DFT results

LaMgAg (P-62m, No. 189) by DFT (r2SCAN) -> superconducting gap Δ 0.33 meV, superconducting gap spread 22 %, London length λL 81 nm, superconducting coherence length 120 nm, renormalized Sommerfeld coefficient γ0(1 + λep) 12 mJ/(K² mol of formula units), total DOS at the Fermi level (both spins) 1.05 per eV per atom
Ti8CN7 (Fm-3m, No. 225) by DFT (r2SCAN) -> superconducting gap Δ 1.1 meV, superconducting gap spread 39 %, London length λL 42 nm, superconducting coherence length 66 nm, renormalized Sommerfeld coefficient γ0(1 + λep) 24 mJ/(K² mol of formula units), total DOS at the Fermi level (both spins) 0.38 per eV per atom